potassium cadmium antimonide (KCdSb) in No. 129 by r2SCAN+rVV10 → mean Bader basin volume (K) 23.4 Å³, mean Bader basin volume (Cd) 23.3 Å³, mean Bader basin volume (Sb) 47.4 Å³
tin selenide (Sn5Se7) in No. 12 by r2SCAN with spin–orbit coupling (remark: The undoped crystal's own electrons and holes change the coefficient by 10 μV/K or more up to 10²⁰ per cm³ at 300 K, up to 10²¹ at 600 K and up to 10²¹ at 900 K, and the second set's often at heavier doping and lower temperature too. Those values, of which some even have their sign reversed, hang on the overlap, and on giving electrons and holes the same relaxation time. r2SCAN can close a real gap. HSE06 gives these bands no gap) → undoped conductivity over relaxation time (best conducting, 300 K) 93 ×10¹⁸ per Ω m s, undoped conductivity over relaxation time (best conducting, 600 K) 110 ×10¹⁸ per Ω m s, undoped conductivity over relaxation time (best conducting, 900 K) 120 ×10¹⁸ per Ω m s
half-Heusler RhSbZr, at 600 kelvin by DFT (r2SCAN) → lattice thermal conductivity 9.4 W/(m K), isotopically pure lattice thermal conductivity 9.6 W/(m K), lattice thermal conductivity in 100 nm grains 6.7 W/(m K), lattice thermal diffusivity 4.8 mm²/s, isochoric heat capacity 1.96 MJ/(m³ K), heat capacity weighted anharmonic linewidth percent of frequency 0.72
silver gallium chromium sulfide (AgGaCr4S8) in No. 216, at 600 kelvin by DFT (r2SCAN) → lattice thermal conductivity 4.2 W/(m K), isotopically pure lattice thermal conductivity 4.2 W/(m K), lattice thermal conductivity in 100 nm grains 2.3 W/(m K), lattice thermal diffusivity 1.9 mm²/s, isochoric heat capacity 2.18 MJ/(m³ K), heat capacity weighted anharmonic linewidth percent of frequency 1.8